Simulation summary

Q: What does DFT (r2SCAN) give for BaF₁₁In₄Na₁₅O₉ in Cm, no. 8?
A: The unit cell volume is 1018 Å³ and the number of formula units Z is 2.

Q: What does optB86b-vdW give for Y2N in R-3m?
A: The unit cell volume (hexagonal axes, Z = 3) is 185.1 Å³.